DFT results

## La6Ru3I2 (P-3m1)
DFT (PBEsol) results
unit cell volume: 329.4 Å³
number of atoms in the cell: 11

## Cs2Ni2Cl3I3 (Cm)
DFT (PBE) results
cell volume V: 700.5 Å³
number of formula units Z: 2
volume per atom: 35.02 Å³

## NbPd2Al3 (P4/mmm)
PET-OMat-S (machine-learned potential) results
unit cell volume: 91.88 Å³
number of atoms in the cell: 6

## Cu2CdZnO4 (Pm)
MACE-MPA-0 (machine-learned potential) results
unit cell volume (8 atoms): 104.4 Å³